compound, symmetry, case, theory, effective mass of electrons [m₀], expt.
rocksalt OSr, -, +3% biaxial strain in the (110) plane, PBEsol, 0.52, "unstrained OSr (Fm-3m): electron mass = 0.77 m_e (polaron, Hall mobility)"
CaNb2O6, C2/m, -, vdW-DF, 1.27, -
O3ReSr, C2/m, -, r2SCAN, 2.00, -
CH3N3O2Se, P-1, -0.8% biaxial strain in the (010) plane, rVV10, 2.77, -